Computed values

Calculations on Zn2GeSe4 [I-42m] (bands: r2scan, direction: fastest, kelvin: 300, field: 100, length: 50) with Monte Carlo on r2SCAN's valleys yield a maximum of the electron velocity–field curve of 0.44 10⁷ cm/s, a field E at which electron v_d reaches 90% of v_max of 150 kV/cm, a relative decrease in electron velocity between the peak-velocity field and twice that field of 8 %, a v_drift (electrons, F = 100 kV/cm) of 0.37 10⁷ cm/s, an ensemble-averaged electron energy at a field strength of 100 kV/cm of 0.122 eV and a mean electron velocity over the first 50 nm of travel (E = 100 kV/cm) of 0.39 10⁷ cm/s.